DFT results

- Pt2PdAl in Fmmm: r²SCAN B_0 216 GPa